Calculated properties

WC gives Al3Te2Se2 (C2/m) an electronic density of states near the Fermi level (within about 0.2 eV) of 0.214 states/eV per atom.
r2SCAN+SOC gives ZrPt6Al (P4/mmm) an electronic density of states near the Fermi level (within about 0.2 eV) of 0.478 states/eV per atom.
DFT-r2SCAN gives a (110)-oriented Pd7SnP2 surface (Fmmm) (t_film = 4.0 Å) (remark: doubtful) an electronic density of states near the Fermi level (within about 0.2 eV) of 0.442 states/eV per atom.
DFT-PBEsol predicts that SrCd5P4 (P-3m1) has an electronic density of states near the Fermi level (within about 0.2 eV) of 0.096 states/eV per atom.
DFT-PBEsol predicts that Nb8Mn (I4/mmm) has an electronic density of states near the Fermi level (within about 0.2 eV) of 1.147 states/eV per atom.
DFT-r2SCAN gives Hf2IrAl5 (C2/m) (using the Ti2IrAl5 cell parameters) an electronic density of states near the Fermi level (within about 0.2 eV) of 0.382 states/eV per atom.
HSE12s gives Lu4AsTe3 (Cmmm) (at 1.5 gigapascals) an electronic density of states near the Fermi level (within about 0.2 eV) of 0.339 states/eV per atom.
r2SCAN+rVV10 predicts that YPtAg (Cmcm) has an electronic density of states near the Fermi level (within about 0.2 eV) of 0.420 states/eV per atom.
BLYP predicts that the (010) surface of Ba2SrAg (Pnma) (5.5 Å film) has an electronic density of states near the Fermi level (within about 0.2 eV) of 0.803 states/eV per atom.
DFT-PBEsol predicts that TaCu2In (Fm-3m) ((110) biaxial strain, ε = +1%) has an electronic density of states near the Fermi level (within about 0.2 eV) of 0.491 states/eV per atom, a Fermi velocity averaged over the Fermi surface of 3.527 10⁵ m/s, a total energy per atom referenced to zero strain of 2.121 meV/atom and an average in-plane normal stress (+ tensile, − compressive) of 2.295 GPa.
DFT-PBEsol predicts that BaO4 (C2/c) (remark: doubtful: the average over energy may be far from the value at the Fermi level itself, and can even change the other way) has an electronic density of states near the Fermi level (within about 0.2 eV) of 1.202 states/eV per atom.
WC gives L21 ZrPd2In an electronic density of states near the Fermi level (within about 0.2 eV) of 0.664 states/eV per atom, a Fermi velocity averaged over the Fermi surface of 4.106 10⁵ m/s, a Voigt–Reuss–Hill shear modulus of 41.27 GPa, a VRH Young's modulus of 113.8 GPa, a C11 of 182.7 GPa and a C12 of 142.5 GPa.
DFT-HSE06 gives a (111)-oriented Cu3Sn surface (Pm-3m) (t_film = 4.4 Å) an electronic density of states near the Fermi level (within about 0.2 eV) of 0.540 states/eV per atom.
DFT-r2SCAN gives Nb3RuCN3 (Pm) (on the lattice of Mo3RuCN3) an electronic density of states near the Fermi level (within about 0.2 eV) of 0.311 states/eV per atom.
BEEF-vdW gives Mo6RhAg (Pm-3) an electronic density of states near the Fermi level (within about 0.2 eV) of 1.219 states/eV per atom.
AM05 gives Cu4NiAl5 (P4/mmm) an electronic density of states near the Fermi level (within about 0.2 eV) of 0.232 states/eV per atom.
N12 predicts that half-Heusler ErNiBi has an electronic density of states near the Fermi level (within about 0.2 eV) of 2.851 states/eV per atom, a Fermi velocity averaged over the Fermi surface of 0.696 10⁵ m/s, a spin polarization ratio near the Fermi energy of -88.34 % and a highest spin magnetic moment among all atomic sites of 2.469 Bohr magnetons.
vdW-DF3-opt1 gives Ru9Ni (P-6m2) an electronic density of states near the Fermi level (within about 0.2 eV) of 0.921 states/eV per atom.
DFT-PBEsol predicts that TiNbSb (I4/mmm) has an electronic density of states near the Fermi level (within about 0.2 eV) of 0.713 states/eV per atom, a Voigt–Reuss–Hill shear modulus of 33.14 GPa, a VRH Young's modulus of 91.82 GPa, an energy difference ΔE with respect to the I4mm phase of -55.86 meV/atom and a νH of 0.385.
DFT-PBEsol gives Mg3Rh2PdIn3 (P-62m) an electronic density of states near the Fermi level (within about 0.2 eV) of 0.450 states/eV per atom, a Voigt–Reuss–Hill shear modulus of 41.72 GPa, a VRH Young's modulus of 110.3 GPa, a C11 of 171.3 GPa, a C12 of 85.96 GPa and a C13 of 74.11 GPa.
AM05 gives VRh (P4/mmm) (at 6 GPa) an electronic density of states near the Fermi level (within about 0.2 eV) of 1.044 states/eV per atom and a Fermi velocity averaged over the Fermi surface of 4.570 10⁵ m/s.
DFT-PBEsol predicts that ErFe2Si2 (I4/mmm) (+2% (001) biaxial strain, out-of-plane dimension fixed) (remark: doubtful) has an electronic density of states near the Fermi level (within about 0.2 eV) of 2.189 states/eV per atom.
DFT-r2SCAN predicts that SmAg2Zn (R-3m) has an electronic density of states near the Fermi level (within about 0.2 eV) of 2.120 states/eV per atom, a Fermi velocity averaged over the Fermi surface of 1.661 10⁵ m/s, a spin polarization ratio near the Fermi energy of 81.85 %, a highest spin magnetic moment among all atomic sites of 5.679 Bohr magnetons and an energy difference ΔE with respect to the C2/c phase of 61.06 meV/atom.
MS-B86bl gives ZrV2N (P4/nmm) an electronic density of states near the Fermi level (within about 0.2 eV) of 0.824 states/eV per atom.